First-principles data

With r²SCAN+rVV10, we obtain for Ag4As4Ba3 (space group Immm) a volume-normalised absorption cross-section of a small spherical particle in water over 400–700 nm of 8.9 μm²/μm³ and a volume-normalised absorption cross-section of a small spherical particle in water over 700–1350 nm of 3.2 μm²/μm³.